Within r2SCAN, NaPF6 (space group P312) is found to have a net moment of 0.00 μB/formula unit. Within r2SCAN, CuSiP2 (space group I-42d) is found to have a net moment of 0.00 μB/formula unit. Within r2SCAN, Sr₃CaB₈O₁₆ (space group P1, triclinic) is found to have a net moment of 0.00 μB/formula unit. Mg₂FeRuO₆ (space group R3, rhombohedral) was studied in r2SCAN+U, where its net moment equals 2.0 μB/formula unit. Within PBEsol, Sm2Pt9Al14 (space group I4/mmm) (remark: 4f moments left out) is found to have a net moment of 0.00 μB/formula unit. EuAs₂O₄ (space group Aea2, orthorhombic) was studied in r2SCAN (remark: the magnetic order is undecided), where its net moment equals 0.00 μB/formula unit. FeCo₃B₄ (space group Pm, monoclinic) was studied in PBEsol, where its net moment equals 0.66 μB/formula unit. BaLaCrO₄ (space group Cmcm, orthorhombic) was studied in PBE+U, where its net moment equals 0.00 μB/formula unit. Li₃AuO₂ (space group Ibam, orthorhombic) was studied in r2SCAN, where its net moment equals 0.00 μB/formula unit. Within r2SCAN, CsCl-type thorium monotelluride is found to have a net moment of 0.00 μB/formula unit. Within r2SCANh, HgW₂Se₂S₂ (space group P3̄m1, trigonal) is found to have a net moment of 0.00 μB/formula unit. CaHf2TaN5 (space group Cm) was studied in PBEsol, where its net moment equals 0.00 μB/formula unit. YCrF₆ (space group Fm3̄m, cubic) was studied in r2SCAN (remark: other calculations of this phase find no net moment), where its net moment equals 3.00 μB/formula unit. Within BEEF-vdW, mercury chromium selenide (HgCr₂Se₄) (space group Fd3̄m, cubic) is found to have a net moment of 6.00 μB/formula unit. Within r2SCAN+rVV10, Rb₂BaHg₂F₄ (space group C2/m, monoclinic) is found to have a net moment of 0.00 μB/formula unit. Within r2SCAN, Li15MnO8 (space group Pm) is found to have a net moment of 0.00 μB/formula unit.